First-principles data

formula  symmetry  theory  result
ScPd8Bi2  C2/m  DFT (r2SCAN)  volume of the conventional unit cell (22 atoms) 382.1 Å³
tetragonal spinel NbZnLiO4  -  r2SCAN+rVV10  volume of the conventional unit cell 305.2 Å³; number of atoms in the cell 28
NiSrO3  P6_3mc  PET-OMAD-S+D3(BJ) (machine-learned potential)  volume of the conventional unit cell 114.5 Å³; number of formula units Z 2; volume per atom 11.45 Å³
NbScP  Pnma  DFT (r2SCAN)  volume of the conventional unit cell 205.2 Å³; number of atoms in the cell 12
alpha-Ti  P63/mmc  RPBE  volume of the conventional unit cell (2 atoms) 35.71 Å³; volume per atom 17.85 Å³
AlGaBaSe4  P4/nbm  rMS-RPBEl  volume of the conventional unit cell 429.9 Å³; number of formula units Z 2; volume per atom 30.71 Å³
WNbB2  Pmc2_1  DFT-LDA  volume of the conventional unit cell 84.55 Å³; number of formula units Z 2
NiSr6Ba2  Fm-3m  DFT (r2SCAN)  volume of the conventional unit cell 1868 Å³; number of formula units Z 4
PbSrCl6  R-3m  HSE06+D3  volume of the conventional unit cell (hexagonal axes) 843.5 Å³; number of atoms in the cell 24
InAu2Sc3  P4/mmm  DFT (r2SCAN)  volume of the conventional unit cell (6 atoms) 122.7 Å³; volume per atom 20.45 Å³
SrCaZnSbAs  Cmc21  r2SCAN+rVV10  volume of the conventional unit cell 535.8 Å³; number of atoms in the cell 20
Sn2GeSi  R3m  PET-OMat-S (machine-learned potential)  volume of the conventional unit cell (hexagonal axes, 12 atoms) 348.0 Å³
PbNi3C  Pm-3m  DFT (r2SCAN)  volume of the conventional unit cell (Z = 1) 59.95 Å³
HgMg2F6  P-31m  DFT (r2SCAN)  volume of the conventional unit cell 114.1 Å³; number of formula units Z 1
VCrAlS4  Pmc2_1  DFT (r2SCAN)  volume of the conventional unit cell 265.6 Å³; number of formula units Z 2
PtTi3B4  Pmmm  optPBE-vdW  volume of the conventional unit cell (Z = 1) 83.62 Å³; volume per atom 10.45 Å³
NiBr2O6  P3  r2SCAN+U  volume of the conventional unit cell 376.9 Å³; number of atoms in the cell 27
In4Te2SeS  R3m  DFT-LDA  volume of the conventional unit cell (hexagonal axes) 715.8 Å³; number of formula units Z 3; volume per atom 29.83 Å³
AlInRu2Sc4  Pmmm  PET-OMat-S (machine-learned potential)  volume of the conventional unit cell 150.9 Å³; number of atoms in the cell 8
Sr2MgAu2  P4/mbm  DFT (r2SCAN)  volume of the conventional unit cell 281.1 Å³; number of atoms in the cell 10
Eu3Li3SbAs2  P-62m  DFT (PBE)  volume of the conventional unit cell 211.6 Å³; number of atoms in the cell 9; volume per atom 23.51 Å³
InSb3Se2Te4  Pm  PBE+D3(BJ)  volume of the conventional unit cell 294.1 Å³; number of formula units Z 1
AuInTe2  P42/mbc  r2SCAN+rVV10  volume of the conventional unit cell 485.0 Å³; number of formula units Z 4
Al5InN5Sb  Cm  MACE-MPA-0 (machine-learned potential)  volume of the conventional unit cell (Z = 2) 353.0 Å³